First-principles data

Calculations on jeppeite (K$_2$Ti$_6$O$_{13}$) (C2/m, No. 12) with PBEsol yield a volume of the conventional unit cell of 527.9 Å³, a number of atoms in the cell of 42 and a volume per atom of 12.57 Å³.
Calculations on monoclinic Ba$_2$AlF$_7$ (C2/c, No. 15) with r2SCAN yield a volume of the conventional unit cell of 638.0 Å³ and a number of formula units Z of 4.